r2SCAN meta-GGA run on Y2HfFe9 (R-3m, no. 166) finished: energy above hull = 95 meV/atom, cohesive energy = 4.70 eV/atom, states at Fermi level = 0.60 per eV per atom, unenhanced Sommerfeld coefficient = 16.9 mJ/(mol K²), density = 7.86 g/cm³, formation energy with spin-orbit coupling = 0.018 eV/atom
PBEsol+DMFT run on Ta3Ni (Pm-3n, no. 223) finished: electronic heat capacity coefficient γ = 8.596 mJ/(mol K²)